DFT results

C16H16F3NO4 [P-1] by r2SCAN+rVV10 → mh* (3° from c) 14 mₑ